Simulation summary

At the HSE level, Be substituting for In at the Au(001)/InP(001) interface (1.43 × 10¹⁴ atoms per square centimeter) (remark: an idealized interface; the same calculation in r2SCAN failed its lab check on Si and Ge) shows an electron barrier change due to interface doping, Φ_Bn(doped) − Φ_Bn(clean) of 0.51 eV.